Computed values

- Sr3AlAs3 (Cmce, #64), V_As defect, site 16g at 0.16 0.2 0.62: r2SCAN+rVV10 with HSE06 band edges (remark: further charges may be stable) luminescence band width at 300 K for capture of an electron by the defect with charge +2 0.36 eV
- non-crystalline Ge0.13Sb0.55Te0.32: r2SCAN with HSE06's shift (remark: a learned potential made the glass) refractive index n at λ = 1550 nm 5.677
- SrSiF6 (R-3m, #166), (10-10) facet: r2SCAN+rVV10 specific surface energy 0.54 J m-2
- YZr2N3 (I4/mmm, #139): r2SCAN meta-GGA bulk modulus K 226 GPa
- low-pressure Mg3BN3, -0.75% biaxial strain in the (0001) plane: rev-vdW-DF2 computed direct band gap 1.218 eV
- Y4IrSi3 (Pmm2, #25): r2SCAN meta-GGA computed band-gap energy (incl. SOC) 0.00 eV
- SrAuIn2Ge (I4mm): HSE03 computed band gap 0.00 eV
- Tl2SrUS4 (P2/m, #10): r2SCAN+rVV10 effective hole mass parallel to b 0.92 mₑ, hole eff. mass (a direction) 12 mₑ
- BaOs(PO4)2 (C2/m, #12): r2SCAN meta-GGA E above hull 4 meV/atom, cohesive energy of the solid 5.62 eV atom⁻¹, ρ 5.19 g/cm^3, formation energy with SOC -2.315 eV atom⁻¹
- RbCuAuCl6 (P1, #1): r2SCAN+U+rVV10 E above hull 84 meV/atom, ρ 3.78 g/cm^3, formation energy with SOC -0.913 eV atom⁻¹
- rhombohedral SbI3 (R-3), on the r2SCAN+rVV10 structure: LC-ωPBE computed band gap 6.62 eV [measured: band gap 2.3 eV]
- BiMnS2Cl (Pnma, #62), at 300 K: r2SCAN meta-GGA median v_g (heat carriers, lowest-κ direction) 1.4 km s⁻¹, median heat-carrier lifetime in the least thermally conductive direction 25 ps
- Ca5Zn4Ga (P4/mmm, #123): r2SCAN meta-GGA Bader volume averaged over Ca sites 15.3 Å³, Bader volume averaged over Zn sites 33.2 Å³, Bader volume averaged over Ga sites 34.5 Å³
- La2In3Ge2 (C2/m, #12): r2SCAN meta-GGA (remark: metallic, and in good metals electrons carry most of the heat) bulk-to-shear modulus ratio 1.64, longitudinal wave velocity 3.96 km s⁻¹, transverse elastic wave velocity v_t 2.29 km s⁻¹, Debye velocity 2.55 km s⁻¹, Debye characteristic temperature 257 K, minimum lattice thermal conductivity 0.55 W/m-K
- Rb3Ce3PaTe8 (R-3m, #166): r2SCAN+rVV10 shifted to the HSE06 gap ordinary-ray index of refraction at a wavelength of 589 nm 2.53, n (E ∥ c, λ = 589 nm) 2.27
- C13H13ClN4O6 (P-1, #2): r2SCAN + spin-orbit coupling VB spin splitting 0.00 meV, k-linear spin-splitting coefficient of the valence band 0.00 eV Å, spin splitting of the conduction band 0.00 meV, conduction band spin splitting parameter α_c 0.00 eV Å
- NbVO5 (Pnma, #62): GW (G₀W₀@r2SCAN) computed band gap 3.50 eV
- NiBe5 (F-43m): r2SCAN meta-GGA magnetization M 0.00 μ_B/atom
- Bi4Sb2SeTe8, sheet: DFT (PBEsol) unit-cell parameter a 4.287 angstrom, cell length b 11.35 angstrom, vertical height h between the lowest and highest atoms 7.343 angstrom
- MgCl2·H2O (Pnma): r2SCAN+rVV10 ⟨q_Bader⟩(Mg) 1.75 e, ⟨q_Bader⟩(O) -1.30 e, ⟨q_Bader⟩(H) 0.63 e, ⟨q_Bader⟩(Cl) -0.85 e
- Sr2SiS4 (P21/m, #11): r2SCAN meta-GGA ΔE_f -1.82 eV atom⁻¹
- RbInH2 (Pnma): HSE06 hybrid DFT computed smallest direct gap 2.00 eV, computed band-gap energy (incl. SOC) 2.00 eV
- CuTeSeCl (P21/c, #14): r2SCAN+rVV10 second-order elastic constant C46 1.7 GPa
- TeO2 (P-1, #2): r2SCAN meta-GGA bulk modulus K 28 GPa [measured: TeO2 (tetragonal, P41212): bulk modulus 44.92 GPa (293 K, adiabatic, Hill average from single-crystal constants, ultrasonic pulse)]